First-principles data

We ran r2SCAN meta-GGA on AuCd-type MoPt and found that its longest Pt–neighbour distance in the first coordination sphere is 2.832 Å. We ran r2SCAN meta-GGA on K4Pt2Te3Se [Cm] (-0.8% biaxial strain in the (100) plane) and found that its longest Pt–neighbour distance in the first coordination sphere is 2.651 Å and its ε_⊥ (normal to the (100) plane) is 0.600 %.